Computed values

Formula & Space group & Case & Functional & Remark & Result \\
\hline
Pt3Ni4 & R3 & - & PBEsol+DMFT & - & Sommerfeld coefficient γ 65.443 mJ/(mol K²) \\
ScHf₂TiP₄ & P2/m & - & DFT-r2SCAN & - & energy above the ground-state hull 61 meV per atom; cohesive energy E_c 5.79 eV/atom; D(E_F) 0.36 per eV per atom; bare electronic specific heat coefficient γ 6.80 mJ/(mol K²); D_calc 6.80 g/cm3; formation energy E_f calculated with spin–orbit coupling (SOC) -1.416 eV/atom \\
TaVO₅ & P2₁/c & element: V & r²SCAN+U, harmonic, at constant volume & - & harmonic isochoric heat capacity at 298 K from r2SCAN with a Hubbard U correction 129.5 J/(mol K) \\
Ru₂O₅ & C2/c & - & a learned potential, harmonic, on a structure that the potential relaxed and DFT didn't & - & edge ratio ν_high/ν_low of the lowest-lying vibrational band gap predicted by an ML potential (1 for a gapless spectrum) 1.04; E_ZP (ML potential) 75.1 meV per atom; MLIP vibrational entropy S_vib at 298 K 107.8 J/(mol K) \\
non-crystalline Si-Al-O-N (cation ratio Si:Al = 62:38, N/(N+O) = 0.5) & - & - & r²SCAN+rVV10 & a learned potential made the glass & vibrational contribution to the entropy at room temperature 1.42 k_B per atom; zero-point vibrational energy 103 meV per atom \\
non-crystalline Ge–As–Se (9 at.% Ge, 39 at.% As and 52 at.% Se) & - & - & r²SCAN+rVV10 & a learned potential made the glass & vibrational contribution to the entropy at room temperature 4.88 k_B per atom; zero-point vibrational energy 27.3 meV per atom \\
Mg₆ZnSn & P4/mmm & - & DFT-r2SCAN & - & energy above the ground-state hull 58 meV per atom; cohesive energy E_c 1.95 eV/atom; D(E_F) 0.37 per eV per atom; bare electronic specific heat coefficient γ 6.96 mJ/(mol K²); D_calc 3.26 g/cm3; formation energy E_f calculated with spin–orbit coupling (SOC) -0.071 eV/atom \\
Sr2CdO3 & P-3m1 & - & DFT-PBEsol & - & lowest optical-branch frequency at the BZ center (negative for an imaginary mode) 82.96 cm⁻¹; mean linear thermal expansivity at room temperature 13.45 ppm/°C; linear thermal expansivity normal to the c-axis at room temperature 12.57 ppm/°C; linear expansion coefficient α_∥c at room temperature 15.20 ppm/°C; thermodynamic Grüneisen parameter γ_th at room temperature 1.791; Cp (300 K) 136.74 J/(mol K) \\
Fe4Sb3 & C2/m & - & DFT-r2SCAN & - & energy above the ground-state hull 102 meV per atom; cohesive energy E_c 3.65 eV/atom; D(E_F) 0.45 per eV per atom; bare electronic specific heat coefficient γ 7.49 mJ/(mol K²); D_calc 7.85 g/cm3; formation energy E_f calculated with spin–orbit coupling (SOC) 0.105 eV/atom \\
ScNiP & P2₁/m & - & DFT-r2SCAN & - & energy above the ground-state hull 10 meV per atom; cohesive energy E_c 5.29 eV/atom; D(E_F) 0.18 per eV per atom; bare electronic specific heat coefficient γ 1.29 mJ/(mol K²); D_calc 5.40 g/cm3 \\
Y₆Ir₅Al₇ & P6₃/mcm & - & DFT-r2SCAN & - & energy above the ground-state hull 0.0 meV per atom; cohesive energy E_c 5.73 eV/atom; D(E_F) 0.46 per eV per atom; bare electronic specific heat coefficient γ 19.6 mJ/(mol K²); D_calc 8.45 g/cm3; formation energy E_f calculated with spin–orbit coupling (SOC) -0.983 eV/atom \\
Hf2O(PO4)2 & Cmce & - & DFT-r2SCAN & - & constant-volume heat capacity at 50 K 31 J/(mol K); constant-volume heat capacity at 100 K 92 J/(mol K); constant-volume heat capacity at 200 K 170 J/(mol K); constant-volume heat capacity at 298 K 216 J/(mol K); constant-volume heat capacity at 600 K 281 J/(mol K); constant-volume heat capacity at 1000 K 307 J/(mol K) \\
Ba₂SrMgIn₂ & Pmc2₁ & - & DFT-r2SCAN & - & energy above the ground-state hull 69 meV per atom; cohesive energy E_c 2.43 eV/atom; D(E_F) 1.05 per eV per atom; bare electronic specific heat coefficient γ 14.82 mJ/(mol K²); D_calc 4.53 g/cm3 \\
Sr₆YGa(BO₃)₆ & R-3 & - & DFT-r2SCAN & - & vibrational entropy at 50 K 38 J/(mol K); vibrational entropy at 100 K 157 J/(mol K); vibrational entropy at 200 K 397 J/(mol K); vibrational entropy at 298 K 592 J/(mol K); vibrational entropy at 600 K 1027 J/(mol K); vibrational entropy at 1000 K 1398 J/(mol K) \\
Sc₂Ru₃Ir & P6₃/mmc & - & DFT-r2SCAN & - & energy above the ground-state hull 51 meV per atom; cohesive energy E_c 6.22 eV/atom; D(E_F) 0.82 per eV per atom; bare electronic specific heat coefficient γ 11.58 mJ/(mol K²); D_calc 10 g/cm3; formation energy E_f calculated with spin–orbit coupling (SOC) -0.550 eV/atom \\
Hf₃Nb₃Ru₄Ir₂ & P4/mmm & same cell size and shape as Hf₃Zr₃Ru₄Ir₂ & PBEsol+DMFT & - & Sommerfeld coefficient γ 45.97 mJ/(mol K²) \\
Fe₅BGe₂ & I4/mcm & same cell size and shape as Fe₅BSi₂ & PBEsol+DMFT & - & Sommerfeld coefficient γ 66.520 mJ/(mol K²) \\
Pt₂Cu₂ZnGa₂ & C2/m & - & DFT-r2SCAN & - & energy above the ground-state hull 62 meV per atom; cohesive energy E_c 4.16 eV/atom; D(E_F) 0.21 per eV per atom; bare electronic specific heat coefficient γ 3.43 mJ/(mol K²); D_calc 12.43 g/cm3; formation energy E_f calculated with spin–orbit coupling (SOC) -0.380 eV/atom \\
non-crystalline SnInWOx (Sn:In:W = 44:36:20) & - & - & r²SCAN+rVV10 & a learned potential made the glass & vibrational contribution to the entropy at room temperature 2.51 k_B per atom; zero-point vibrational energy 68.3 meV per atom \\
Ba2Ag7In12 & P-6 & - & DFT-r2SCAN & - & energy above the ground-state hull 56 meV per atom; cohesive energy E_c 2.74 eV/atom; D(E_F) 0.36 per eV per atom; bare electronic specific heat coefficient γ 18.1 mJ/(mol K²); D_calc 7.76 g/cm3 \\
Ca4MgGa3 & P4/mmm & - & DFT-r2SCAN & - & energy above the ground-state hull 61 meV per atom; cohesive energy E_c 2.70 eV/atom; D(E_F) 0.51 per eV per atom; bare electronic specific heat coefficient γ 9.52 mJ/(mol K²); D_calc 3.20 g/cm3 \\
Ca₂AgSn₂ & P4/mbm & - & DFT-r2SCAN & - & energy above the ground-state hull 95 meV per atom; cohesive energy E_c 3.26 eV/atom; D(E_F) 0.33 per eV per atom; bare electronic specific heat coefficient γ 3.90 mJ/(mol K²); D_calc 5.18 g/cm3; formation energy E_f calculated with spin–orbit coupling (SOC) -0.546 eV/atom \\
Ba₆IrAg₂Au & P2₁/c & - & DFT-r2SCAN & - & energy above the ground-state hull 19 meV per atom; cohesive energy E_c 3.19 eV/atom; D(E_F) 0.58 per eV per atom; bare electronic specific heat coefficient γ 13.6 mJ/(mol K²); D_calc 5.75 g/cm3; formation energy E_f calculated with spin–orbit coupling (SOC) -0.321 eV/atom \\
Mn₆Si₃Ge & R3m & - & PBEsol+DMFT & - & Sommerfeld coefficient γ 101.1 mJ/(mol K²) \\